First-principles data

When Ca4RuO6 (R-3c) is calculated with DFT (r2SCAN), the formation energy is -2.68 eV/atom. When CaSrBa (No. 42) is calculated with DFT (r2SCAN), the formation energy is 0.01 eV/atom. We ran DFT (LDA) on Pd$_{5}$ZnV$_{2}$ (No. 139) (remark: doubtful: it includes the strain energy of another functional's geometry) and found that its formation energy is -0.18 eV/atom. We ran r2SCAN+rVV10 on InAgS$_{2}$ (No. 166) and found that its formation energy is -0.52 eV/atom.